Computed values

Calculations on Mg$_{5}$Pd$_{6}$Si [Cmmm] with r2SCAN yield a colour CIELAB (L*) of 81, a colour CIELAB (a*) of 3, a colour CIELAB (b*) of 19 and a colour CIELAB (C*) of 20.
With rVV10, we obtain for a 2D sheet of CoSeS [P3m1] (3-layer) a cleavage energy of 0.75 J/m2.
Calculations on MgTa4Ru5 [P4/mmm] with r2SCAN yield a plasma frequency of 3.67 eV, a rms Fermi velocity of 3.70 ×10⁵ m/s, a resistivity times mean free path of 15.3 ×10⁻¹⁶ Ω m², a lowest plasma frequency of 1.14 eV, a highest plasma frequency of 4.42 eV and a resistivity times mean free path along best axis of 10.6 ×10⁻¹⁶ Ω m².
Calculations on Ag4Au4Ge [I4/mmm] with PBEsol (remark: doubtful) yield a density of states within about 0.2 eV of the Fermi level of 0.258 states/eV per atom.
With r2SCAN, we obtain for Ti2(PO4)3 [R-3c] a bulk modulus of 97 GPa.
Calculations on the (001) surface of YNi$_{2}$Ge$_{3}$ [I4/mmm] (nonmagnetic calculation) with r2SCAN yield a surface energy of 1.40 J/m2.
Calculations on Fe$_{2}$Pd$_{3}$Pt$_{3}$ [Fmmm] with r2SCAN yield a volume of 14.5 Å³/atom.
Calculations on KTiPSe$_{5}$ [C2/m] with HSE06 + spin-orbit coupling yield a undoped Seebeck coefficient (900 K) of -127 μV/K.
Calculations on In$_{2}$Te$_{3}$ [Imm2] with GW (G₀W₀@r²SCAN) yield a calculated band gap of 1.13 eV. When In2Te3 (F-43m) is measured, the band gap is 1.0 eV (298 K).
Calculations on TiTa$_{2}$Mn$_{3}$ [P4/mmm] with r2SCAN yield a states at the Fermi level of 0.46 per eV per atom.
Calculations on TiV$_{2}$Ru [Immm] with r2SCAN yield a resistivity times mean free path along worst axis of 15.7 ×10⁻¹⁶ Ω m².
With HSE06, we obtain for Ba$_{3}$SrBi$_{2}$S [Immm] a calculated band gap of 1.04 eV.
With r²SCAN+rVV10, we obtain for Ag2HgSnSe2S2 [C2] an elastic constant (C46) of -0.9 GPa.
With HSE06, we obtain for Cr$_{2}$AsTe$_{6}$ [P$\bar{3}$1m] a calculated band gap of 0.00 eV.
Calculations on Li on Be's site in Ag2BeSnSe4 [I-42m] (in the growth that favours it most) with r²SCAN+rVV10 with HSE06 band edges yield a formation energy with Fermi level in mid gap of 0.07 eV.
With HSE06 + spin-orbit coupling, we obtain for hole transport in Zr$_{2}$Ni$_{2}$GaBi [I$\bar{4}$2d] a Seebeck coefficient at 300 K (doping 1e+18 per cm³) of 615 μV/K, a Seebeck coefficient at 300 K (doping 1e+19 per cm³) of 418 μV/K, a Seebeck coefficient at 300 K (doping 1e+20 per cm³) of 228 μV/K and a Seebeck coefficient at 300 K (doping 1e+21 per cm³) of 70 μV/K.
With r²SCAN+U, we obtain for Sr$_{3}$Ta$_{2}$VO$_{9}$ [P$\bar{3}$m1] a sizes of spin moments (with spin-orbit coupling, V) of 1.96 μB.
With r2SCAN, we obtain for IrNb$_{3}$S$_{6}$ [P6$_{3}$22] a mean interband ε2 from 800 to 2500 nm of 13.
Calculations on CaPd$_{2}$As$_{2}$ [I4/mmm] with r2SCAN yield a resistivity times mean free path along worst axis of 17.4 ×10⁻¹⁶ Ω m².
Calculations on a Ge vacancy in Cu$_{2}$CdGeTe$_{2}$Se$_{2}$ [C2] (under the most favorable growth conditions for the defect) with r²SCAN+rVV10 with HSE06 band edges (remark: further charges may be stable) yield a formation energy with Fermi level in mid gap of 2.86 eV.
With r2SCAN, we obtain for YAgAl$_{3}$ [I$\bar{4}$m2] a states at the Fermi level of 0.22 per eV per atom.
With r2SCAN, we obtain for ZnSc$_{3}$N$_{2}$ [P6$_{3}$/mmc] a largest atomic moment of 0.03 μB, a magnetisation of 0.02 T and a size of the spin polarisation at Fermi level of 27 %.
Calculations on SrCuN [Pnma] with r2SCAN (remark: without LO-TO splitting) yield a highest zone-center phonon of 768 cm-1.
With r2SCAN, we obtain for V$_{6}$Cr$_{5}$Ga [Immm] a magnetisation of 0.041 T and a spin polarisation at Fermi level of -38 %.
With r2SCAN, we obtain for Zr$_{4}$MnCu$_{3}$ [P4/mmm] a volume of 17.8 Å³/atom.
Calculations on NbS$_{4}$ [C2/c] with r²SCAN+rVV10 yield a formation energy of -0.76 eV/atom.
With r2SCAN, we obtain for LaMg4 [Immm] an interband ε2 (3 eV) of 6.8 and an interband ε2 (5 eV) of 2.5.
Calculations on ZrTi3 [Cmcm] with r2SCAN yield a colour CIELAB (L*) of 83, a colour CIELAB (a*) of 0.00, a colour CIELAB (b*) of 3 and a colour CIELAB (C*) of 3.
With r2SCAN, we obtain for Mg2Ti3O8 [P63mc] a shear modulus of 70 GPa and a Young's modulus of 181 GPa.
Calculations on CsKNbF6 [P-31c] with r²SCAN shifted to the HSE06 gap yield a refractive index at 589 nm (across c) of 1.43 and a refractive index at 589 nm (along c) of 1.42.
Calculations on CrSnF$_{4}$ [C2/c] with r²SCAN+U yield a magnetic moment of 0.00 μB/atom.
With r2SCAN, we obtain for OsAl$_{2}$ [P6$_{2}$22] a magnetic moment of 0.00 μB/atom.